Compound & Space group & Case & Functional & Largest shift of a host atom [Å] \\
\hline
hexagonal intermetallic Pt$_{5}$Al & P$\bar{6}$2m, #189 & neutral H interstitial defect, simulation box of 36 atoms & r2SCAN & 0.156 \\